Calculated properties

With DFT-LDA, we obtain for ZnPt5 (space group C2/m) a conventional cell volume (Z = 2) of 173.2 Å³ and a volume per atom of 14.43 Å³.

Calculations on BeZn3Te4 (space group P3m1) with PET-OMAD-S+D3(BJ) (machine-learned potential) yield a conventional cell volume of 204.5 Å³ and a number of atoms in the cell of 8.

With DFT (PBEsol), we obtain for Sc4Co3Cu (space group P4/mmm) a conventional cell volume of 120.4 Å³ and a number of atoms in the cell of 8.

With DFT (PBEsol), we obtain for orthorhombic AgCNS a conventional cell volume (16 atoms) of 313.2 Å³ and a volume per atom of 19.57 Å³.

Calculations on AlNb₂C MAX phase (space group #194) with DFT (PBE) yield a conventional cell volume of 117.1 Å³ and a number of formula units Z of 2.

With DFT (PBEsol), we obtain for tetragonal Al₂YLaO₆ (space group #121) a conventional cell volume (20 atoms) of 207.7 Å³.

With r2SCAN+rVV10, we obtain for tetragonal TaLiN₂ (space group #141) a conventional cell volume (Z = 4) of 159.4 Å³.

Calculations on monoclinic ordered Sn₀.₇₅Si₀.₂₅O₂ (space group #3) with MACE-MPA-0 (machine-learned potential) yield a conventional cell volume of 133.4 Å³ and a number of atoms in the cell of 12.

With DFT (PBEsol), we obtain for La3BiSe2 (space group P-3m1) a conventional cell volume of 178.7 Å³ and a number of atoms in the cell of 6.

Calculations on rhombohedral Co₃VLi₂O₈ (space group #160) with DFT (PBE) yield a conventional cell volume (hexagonal axes, 42 atoms) of 395.9 Å³ and a volume per atom of 9.426 Å³.

With DFT (PBEsol), we obtain for cubic LaBa₂SbO₆ (space group #225) a conventional cell volume of 641.9 Å³ and a number of formula units Z of 4.

Calculations on CsZnBi (space group Cmcm) with r2SCAN meta-GGA yield a conventional cell volume (12 atoms) of 546.0 Å³.

With DFT-LDA, we obtain for hexagonal SnRbAs (space group #186) a conventional cell volume (Z = 2) of 188.2 Å³.

With DFT (PBEsol), we obtain for cubic IrSi (iridium monosilicide) (space group #198) a conventional cell volume of 105.7 Å³ and a number of formula units Z of 4.

Calculations on orthorhombic Fe₃B₂ (space group #65) with r2SCAN meta-GGA yield a conventional cell volume of 89.90 Å³ and a number of atoms in the cell of 10.

Calculations on tetragonal PbHCl (space group #129) with r2SCAN meta-GGA yield a conventional cell volume (6 atoms) of 115.8 Å³.